CsRbSr2F6 (space group R3); PBE; magnetic moment: 0.00 μB per formula unit
cubic double perovskite Rb₂NaBiF₆; HSE06; net moment: 0.00 μB per formula unit
tetragonal Hf₄ZnGa₁₀Al (space group P4mm, no. 99); r2SCAN+rVV10; total magnetic moment: 0.00 μB per formula unit
rhombohedral NaHf₃N₄ (space group R-3m, no. 166); PBEsol; magnetic moment: 0.00 μB/formula unit